Computed values

gallium niobate (I41md) by DFT (PBEsol) (remark: without LO-TO splitting) => top zone-centre optical mode 825 cm^-1
CdPb4S4Se (R3m), +2.25% strain applied along the [11-20] axis by HSE06 hybrid DFT => calculated bandgap 1.0 eV
AlSeO4F (P-1), neutral O vacancy (site 1 of 4), 28-atom simulation cell by HSE06 hybrid DFT => calculated largest spacing between adjacent energy levels near the Fermi level 4.905 eV, calculated E_LUMO − E_HOMO 4.905 eV
K2UW3O12 (R-3m) by r²SCAN+U => m(U) 1.13 Bohr magnetons, m(W) 0.15 Bohr magnetons